Calculated properties

When Sc2AlInSe6 in Cm is calculated with PET-MAD-S 1.6+D3(BJ) (machine-learned potential), the cell volume V is 483.3 Å³ and the number of formula units Z is 2.

When MgPb3S2SeTe in P1, triclinic is calculated with DFT (PBEsol), the cell volume V (16 atoms) is 422.1 Å³.

When PSi in R3m, rhombohedral is calculated with rev-vdW-DF2, the cell volume V (hexagonal axes) is 245.4 Å³ and the number of atoms in the cell is 12.

We ran hybrid DFT (HSE06) on AgAuIn3Sn in Pmm2, orthorhombic and found that its cell volume V is 147.7 Å³ and its number of atoms in the cell is 6.

We ran DFT (r2SCAN) on La2CuAu in Amm2 and found that its cell volume V (8 atoms) is 212.7 Å³.

We ran SevenNet-0 (machine-learned potential) on Mo8Ru in I4/mmm, tetragonal and found that its cell volume V (18 atoms) is 282.8 Å³.

When Pb3Se4Tl in Pm-3m, cubic is calculated with DFT (r2SCAN), the cell volume V (Z = 1) is 232.2 Å³.

When Bi2S2Se in Immm, orthorhombic is calculated with PET-OMAD-S (machine-learned potential), the cell volume V (Z = 2) is 293.2 Å³.

When SrNbNO2 in P4mm is calculated with DFT (r2SCAN), the cell volume V (Z = 1) is 70.22 Å³ and the volume per atom is 14.04 Å³.

When beta-Ga2O3 in C2/m, monoclinic is calculated with PET-OMat-S (machine-learned potential), the cell volume V is 220.0 Å³ and the number of atoms in the cell is 20.

We ran DFT (r2SCAN) on AlAs3GaIn in Cc, monoclinic and found that its cell volume V (24 atoms) is 588.9 Å³.

When Hg3PtSn8 in Pm-3m, cubic is calculated with DFT (r2SCAN), the cell volume V (Z = 1) is 330.0 Å³.